DFT results

crystal, symmetry, method, remark, result
MnTa7Ti4, No. 123, r²SCAN, -, total magnetic moment 0.00 μB/formula unit
Cd5S4Se, No. 160, r²SCAN, -, total magnetic moment 0.00 μB/formula unit
MnO5V2, No. 15, r2SCAN+U, -, magnetic moment 0.00 μB/formula unit
Mn5O8Zn, No. 216, vdW-DF-C09, another spin order may be lower, net moment 3.33 μB/formula unit
O11V5, No. 5, r²SCAN, -, total magnetic moment 1.01 μB/formula unit
FeCo3Se8, R-3, PBE+U, -, net magnetic moment 4.97 μB per formula unit
D022 hafnium trialuminide, -, r²SCAN, -, magnetic moment per formula unit 0.00 μB
AlSiY2, No. 26, r²SCAN, -, total magnetic moment 0.00 μB/formula unit
CNb3, No. 62, r²SCAN, -, net magnetic moment 0.00 μB per formula unit
Cr3Ir4MoO20, No. 1, r²SCAN, -, total magnetic moment 0.00 μB per formula unit
Cu2NdO4, No. 15, r²SCAN, 4f moments left out, net moment 0.00 μB/formula unit
Rb3Ag3Sn14Sb6, Pm-3, r2SCAN+rVV10, -, total magnetization per formula unit 0.00 Bohr magnetons
Ni6GaAl, P4/mmm, PBE, -, magnetic moment 1.09 μB per formula unit
GaSe, P-6m2, HSE06+D3, -, total magnetic moment per formula unit 0.00 μB
AlAs2LiZn, No. 115, HSEsol, -, magnetic moment per formula unit 0.00 μB
IrO6RhSr, No. 149, TASK, other calculations of this phase find no net moment, M_tot 2.03 μB per formula unit
CaLa4Si3O13, P-3, r2SCAN+rVV10, -, total spin moment 0.00 μB per formula unit
IPZr, No. 12, rev-vdW-DF2, -, total spin moment per formula unit 0.00 μB
Mn6NiGaSn, P3m1, r²SCAN, -, magnetic moment 0.00 μB per formula unit
MnTaSe2Te2, P-6m2, LDA, not the ground state, net magnetic moment 2.58 μB/formula unit
CoAl2O4 (cobalt aluminate), No. 227, HSE06, not the ground state, total spin moment 3.00 μB/formula unit
Ga16InOs6Sc6, No. 225, r²SCAN, -, total magnetic moment per formula unit 0.00 μB
Cr2P (dichromium phosphide), No. 225, LDA, another spin order may be lower, total magnetic moment 2.49 μB/formula unit
CaIn6Mg, No. 123, r²SCAN, -, total spin moment 0.00 μB per formula unit